{"compound": "Zn2SiO4 (zinc silicate)", "space_group": "I-42m, tetragonal", "system": "(100) slab, d_slab = 7.1 Å", "method": "GGA-PBEsol", "surface electron affinity [eV]": 5.15}
{"compound": "Mg-Rh-Zn compound Mg2Rh2Zn", "space_group": "P4/mbm, tetragonal", "method": "r²SCAN", "volume-normalized absorption cross section of a small nanosphere in water (400–700 nm) [μm²/μm³]": 22, "volume-normalized absorption cross section of a small nanosphere in water (700–1350 nm) [μm²/μm³]": 3.9}
{"compound": "titanium molybdenum sulfide (TiMo2S6)", "space_group": "Cm, monoclinic", "method": "r²SCAN+D3(BJ)", "shortest bond length from Mo to its first coordination sphere [Å]": 2.375, "longest Mo bond length in the first coordination shell [Å]": 2.436}
{"compound": "YPt4", "space_group": "Imma", "method": "r²SCAN", "E_form [eV atom⁻¹]": -0.83}